Simulation summary

| crystal | space group | theory | result |
|---|---|---|---|
| Hf4AlP | I422, tetragonal | DFT-r2SCAN | cell volume V (12 atoms) 225.0 Å³ |
| RuRh2In | Fm-3m, cubic | DFT-HSE06 | unit cell volume 253.3 Å³; number of atoms in the cell 16; volume per atom 15.83 Å³ |
| Sc8InS4 | I4/m, tetragonal | DFT-r2SCAN | cell volume 537.7 Å³; number of formula units Z 2; volume per atom 20.68 Å³ |
| Yb5Si3 | P63/mcm | DFT-PBEsol | volume of the conventional unit cell (Z = 2) 384.2 Å³ |
| In2TeS | Pmn2_1, orthorhombic | SevenNet-0 (machine-learned potential) | conventional cell volume 229.5 Å³; number of formula units Z 2 |
| RaLa2Cr2O7 | I4/mmm, tetragonal | r2SCAN+U | unit-cell volume (Z = 2) 320.9 Å³ |
| NbVO3(OH) | Cc, monoclinic | r2SCAN+rVV10 | unit cell volume 279.4 Å³; number of formula units Z 4; volume per atom 9.980 Å³ |
| TaRuFeAl | F-43m, cubic | DFT-PBEsol | unit cell volume (Z = 4) 216.1 Å³ |
| Pb2SnMg2Se5 | I4mm, tetragonal | N12 | volume of the conventional unit cell (20 atoms) 512.3 Å³; volume per atom 25.62 Å³ |
| FeNi2Ge | Fm-3m, cubic | DFT-r2SCAN | volume of the conventional unit cell (Z = 4) 186.3 Å³; volume per atom 11.64 Å³ |
| CdTlAs3O6 | R3, rhombohedral | DFT-r2SCAN | volume of the unit cell (hexagonal axes, Z = 3) 649.6 Å³ |
| Ag2Cu5 | I4/mmm, tetragonal | DFT-r2SCAN | volume of the unit cell 184.0 Å³; number of atoms in the cell 14; volume per atom 13.14 Å³ |